Q: What does Meep, on r2SCAN give for cubic CaGdHg₂ [Fm3̄m, #225]?
A: The dense-line contrast of the mask is 94.6 % and the mask ΔBF between two pitches is 14.3 nm.